r2SCAN+rVV10 run on RbLiAl2Cl8 (R-3) finished: main component V_zz of the EFG tensor at Rb = 0.29 ×10²¹ V/m², EFG asymmetry parameter η at the Rb site = 0.00, Rb quadrupolar coupling constant C_Q (absolute value) = 0.928 MHz, highest nuclear quadrupole resonance frequency of rubidium = 0.464 MHz, main component V_zz of the EFG tensor at Li = -0.009 ×10²¹ V/m², EFG asymmetry parameter η at the Li site = 0.00
r2SCAN run on Ba2Au4Ge5 (Fmmm) finished: main component V_zz of the EFG tensor at Ba = 4.93 ×10²¹ V/m², EFG asymmetry parameter η at the Ba site = 0.69, Ba quadrupolar coupling constant C_Q (absolute value) = 28.1 MHz, highest nuclear quadrupole resonance frequency of barium = 15.1 MHz
r2SCAN run on Pd6Ag3Ga (P2_1/m, no. 11) finished: main component V_zz of the EFG tensor at Ga = 2.59 ×10²¹ V/m², EFG asymmetry parameter η at the Ga site = 0.79, Ga quadrupolar coupling constant C_Q (absolute value) = 10.7 MHz, highest nuclear quadrupole resonance frequency of gallium = 5.88 MHz
r2SCAN run on Ta2NbC3 (Immm) finished: main component V_zz of the EFG tensor at Ta = 1.61 ×10²¹ V/m², EFG asymmetry parameter η at the Ta site = 0.12, Ta quadrupolar coupling constant C_Q (absolute value) = 123 MHz, highest nuclear quadrupole resonance frequency of tantalum = 26.3 MHz, main component V_zz of the EFG tensor at Nb = -1.49 ×10²¹ V/m², EFG asymmetry parameter η at the Nb site = 0.14
r2SCAN run on Bi2PdAuO6 (P2_1/c, no. 14) finished: main component V_zz of the EFG tensor at Bi = -19.1 ×10²¹ V/m², EFG asymmetry parameter η at the Bi site = 0.68, Bi quadrupolar coupling constant C_Q (absolute value) = 195 MHz, highest nuclear quadrupole resonance frequency of bismuth = 31.2 MHz
r2SCAN run on Sr2PtGa7 (P-4m2, no. 115) finished: main component V_zz of the EFG tensor at Sr = -1.81 ×10²¹ V/m², EFG asymmetry parameter η at the Sr site = 0.01, Sr quadrupolar coupling constant C_Q (absolute value) = 13.3 MHz, highest nuclear quadrupole resonance frequency of strontium = 2.22 MHz
r2SCAN run on Hf2TaMn3 (P6_3/mmc, no. 194) finished: main component V_zz of the EFG tensor at Hf = 3.94 ×10²¹ V/m², EFG asymmetry parameter η at the Hf site = 0.18, Hf quadrupolar coupling constant C_Q (absolute value) = 321 MHz, highest nuclear quadrupole resonance frequency of hafnium = 68.5 MHz, main component V_zz of the EFG tensor at Ta = -11.6 ×10²¹ V/m², EFG asymmetry parameter η at the Ta site = 0.41
r2SCAN run on BaSr2Ge3O9 (P-1) finished: main component V_zz of the EFG tensor at Ba = 15.7 ×10²¹ V/m², EFG asymmetry parameter η at the Ba site = 0.75, Ba quadrupolar coupling constant C_Q (absolute value) = 89.8 MHz, highest nuclear quadrupole resonance frequency of barium = 49.0 MHz
r2SCAN+U run on maricite sodium iron(II) phosphate finished: main component V_zz of the EFG tensor at P = -0.82 ×10²¹ V/m², EFG asymmetry parameter η at the P site = 0.35
r2SCAN+U+rVV10 run on Mo3SeCl7 (P3m1, no. 156) finished: main component V_zz of the EFG tensor at Mo = 1.37 ×10²¹ V/m², EFG asymmetry parameter η at the Mo site = 0.45, Mo quadrupolar coupling constant C_Q (absolute value) = 0.727 MHz, highest nuclear quadrupole resonance frequency of molybdenum = 0.210 MHz, main component V_zz of the EFG tensor at Se = -7.33 ×10²¹ V/m², EFG asymmetry parameter η at the Se site = 0.00
r2SCAN+U run on NiPt2O2(AsO4) (C2/c, no. 15) finished: main component V_zz of the EFG tensor at Ni = 3.95 ×10²¹ V/m², EFG asymmetry parameter η at the Ni site = 0.06, Ni quadrupolar coupling constant C_Q (absolute value) = 15.5 MHz, highest nuclear quadrupole resonance frequency of nickel = 7.75 MHz, main component V_zz of the EFG tensor at As = -18.3 ×10²¹ V/m², EFG asymmetry parameter η at the As site = 0.38
r2SCAN run on LaY2Mg3Ir2Pd (Amm2) finished: main component V_zz of the EFG tensor at Pd = 2.63 ×10²¹ V/m², EFG asymmetry parameter η at the Pd site = 0.17, Pd quadrupolar coupling constant C_Q (absolute value) = 42.0 MHz, highest nuclear quadrupole resonance frequency of palladium = 12.5 MHz
r2SCAN run on BaPt6Al12 (R-3m, no. 166) finished: main component V_zz of the EFG tensor at Ba = 5.03 ×10²¹ V/m², EFG asymmetry parameter η at the Ba site = 0.00, Ba quadrupolar coupling constant C_Q (absolute value) = 28.7 MHz, highest nuclear quadrupole resonance frequency of barium = 14.3 MHz
r2SCAN run on HfMnNi6 (P4/mmm, no. 123) finished: main component V_zz of the EFG tensor at Hf = -0.04 ×10²¹ V/m², EFG asymmetry parameter η at the Hf site = 0.00, Hf quadrupolar coupling constant C_Q (absolute value) = 3.31 MHz, highest nuclear quadrupole resonance frequency of hafnium = 0.710 MHz, main component V_zz of the EFG tensor at Mn = -0.20 ×10²¹ V/m², EFG asymmetry parameter η at the Mn site = 0.00
r2SCAN run on CaPtZn (P-62m, no. 189) finished: main component V_zz of the EFG tensor at Ca = -1.45 ×10²¹ V/m², EFG asymmetry parameter η at the Ca site = 0.06, Ca quadrupolar coupling constant C_Q (absolute value) = 1.43 MHz, highest nuclear quadrupole resonance frequency of calcium = 0.306 MHz, main component V_zz of the EFG tensor at Zn = 2.01 ×10²¹ V/m², EFG asymmetry parameter η at the Zn site = 0.89
r2SCAN+rVV10 run on SiSF2 (Pnna, no. 52) finished: main component V_zz of the EFG tensor at Si = 0.53 ×10²¹ V/m², EFG asymmetry parameter η at the Si site = 0.21, main component V_zz of the EFG tensor at S = -14.8 ×10²¹ V/m², EFG asymmetry parameter η at the S site = 0.53, S quadrupolar coupling constant C_Q (absolute value) = 24.8 MHz, highest nuclear quadrupole resonance frequency of sulfur = 13.0 MHz
r2SCAN+U run on manganous carbonate (MnCO3) (P2/c, no. 13) finished: main component V_zz of the EFG tensor at Mn = 2.38 ×10²¹ V/m², EFG asymmetry parameter η at the Mn site = 0.87, Mn quadrupolar coupling constant C_Q (absolute value) = 19.0 MHz, highest nuclear quadrupole resonance frequency of manganese = 5.14 MHz, main component V_zz of the EFG tensor at C = 2.93 ×10²¹ V/m², EFG asymmetry parameter η at the C site = 0.03
r2SCAN+rVV10 run on Rb4VTe4 (P4_2/nmc, no. 137) finished: main component V_zz of the EFG tensor at Rb = 1.69 ×10²¹ V/m², EFG asymmetry parameter η at the Rb site = 0.06, Rb quadrupolar coupling constant C_Q (absolute value) = 5.46 MHz, highest nuclear quadrupole resonance frequency of rubidium = 2.73 MHz, main component V_zz of the EFG tensor at V = -5.45 ×10²¹ V/m², EFG asymmetry parameter η at the V site = 0.00
r2SCAN run on Ti2RhGe2 (C2/m, no. 12) finished: main component V_zz of the EFG tensor at Rh = 2.35 ×10²¹ V/m², EFG asymmetry parameter η at the Rh site = 0.90
r2SCAN run on SrCu6Al (Immm) finished: main component V_zz of the EFG tensor at Sr = 5.74 ×10²¹ V/m², EFG asymmetry parameter η at the Sr site = 0.96, Sr quadrupolar coupling constant C_Q (absolute value) = 42.3 MHz, highest nuclear quadrupole resonance frequency of strontium = 6.49 MHz, main component V_zz of the EFG tensor at Al = 1.80 ×10²¹ V/m², EFG asymmetry parameter η at the Al site = 0.89
r2SCAN run on TaNi14Sn (P4/mmm, no. 123) finished: main component V_zz of the EFG tensor at Ta = -9.49 ×10²¹ V/m², EFG asymmetry parameter η at the Ta site = 0.00, Ta quadrupolar coupling constant C_Q (absolute value) = 727 MHz, highest nuclear quadrupole resonance frequency of tantalum = 156 MHz, main component V_zz of the EFG tensor at Sn = 1.04 ×10²¹ V/m², EFG asymmetry parameter η at the Sn site = 0.00
r2SCAN+rVV10 run on GeSeS (Pmm2, no. 25) finished: main component V_zz of the EFG tensor at S = -19.8 ×10²¹ V/m², EFG asymmetry parameter η at the S site = 0.50, S quadrupolar coupling constant C_Q (absolute value) = 33.2 MHz, highest nuclear quadrupole resonance frequency of sulfur = 17.3 MHz
r2SCAN run on PrGa2Al2 (I4/mmm, no. 139) finished: main component V_zz of the EFG tensor at Ga = 2.54 ×10²¹ V/m², EFG asymmetry parameter η at the Ga site = 0.00, Ga quadrupolar coupling constant C_Q (absolute value) = 10.5 MHz, highest nuclear quadrupole resonance frequency of gallium = 5.25 MHz, main component V_zz of the EFG tensor at Al = -1.05 ×10²¹ V/m², EFG asymmetry parameter η at the Al site = 0.00
r2SCAN+rVV10 run on WMo3Se2S6 (P-6m2, no. 187) finished: main component V_zz of the EFG tensor at W = -18.4 ×10²¹ V/m², EFG asymmetry parameter η at the W site = 0.00, main component V_zz of the EFG tensor at Se = -9.64 ×10²¹ V/m², EFG asymmetry parameter η at the Se site = 0.00
r2SCAN run on YCo2B2C (I4/mmm, no. 139) finished: main component V_zz of the EFG tensor at Y = 6.77 ×10²¹ V/m², EFG asymmetry parameter η at the Y site = 0.00, main component V_zz of the EFG tensor at Co = 4.49 ×10²¹ V/m², EFG asymmetry parameter η at the Co site = 0.00, Co quadrupolar coupling constant C_Q (absolute value) = 45.6 MHz, highest nuclear quadrupole resonance frequency of cobalt = 9.77 MHz
r2SCAN+rVV10 run on CsKSnS3 (C2/m, no. 12) finished: main component V_zz of the EFG tensor at Cs = 5.33 ×10²¹ V/m², EFG asymmetry parameter η at the Cs site = 0.12, Cs quadrupolar coupling constant C_Q (absolute value) = 0.442 MHz, highest nuclear quadrupole resonance frequency of cesium = 0.095 MHz, main component V_zz of the EFG tensor at K = -0.82 ×10²¹ V/m², EFG asymmetry parameter η at the K site = 0.51
r2SCAN run on MgZr3 (I4/mmm, no. 139) finished: main component V_zz of the EFG tensor at Mg = 0.35 ×10²¹ V/m², EFG asymmetry parameter η at the Mg site = 0.00, Mg quadrupolar coupling constant C_Q (absolute value) = 1.67 MHz, highest nuclear quadrupole resonance frequency of magnesium = 0.500 MHz
r2SCAN run on YFeRhSi2 (I-4m2, no. 119) finished: main component V_zz of the EFG tensor at Si = 1.88 ×10²¹ V/m², EFG asymmetry parameter η at the Si site = 0.45
r2SCAN+rVV10 run on Y4GaTeSe2 (P2/m) finished: main component V_zz of the EFG tensor at Ga = 3.71 ×10²¹ V/m², EFG asymmetry parameter η at the Ga site = 0.17, Ga quadrupolar coupling constant C_Q (absolute value) = 15.3 MHz, highest nuclear quadrupole resonance frequency of gallium = 7.70 MHz, main component V_zz of the EFG tensor at Te = 4.56 ×10²¹ V/m², EFG asymmetry parameter η at the Te site = 0.59
r2SCAN+U run on AgCu2MgO2(SeO4)2 (P1) finished: main component V_zz of the EFG tensor at Ag = -9.32 ×10²¹ V/m², EFG asymmetry parameter η at the Ag site = 0.59, main component V_zz of the EFG tensor at Mg = -2.06 ×10²¹ V/m², EFG asymmetry parameter η at the Mg site = 0.35, Mg quadrupolar coupling constant C_Q (absolute value) = 9.90 MHz, highest nuclear quadrupole resonance frequency of magnesium = 2.90 MHz
r2SCAN run on In5Al (I4/mcm, no. 140) finished: main component V_zz of the EFG tensor at Al = 1.05 ×10²¹ V/m², EFG asymmetry parameter η at the Al site = 0.00, Al quadrupolar coupling constant C_Q (absolute value) = 3.73 MHz, highest nuclear quadrupole resonance frequency of aluminum = 1.12 MHz
r2SCAN run on YFePt6 (P4/mmm, no. 123) finished: main component V_zz of the EFG tensor at Y = 0.01 ×10²¹ V/m², main component V_zz of the EFG tensor at Fe = -1.22 ×10²¹ V/m², EFG asymmetry parameter η at the Fe site = 0.00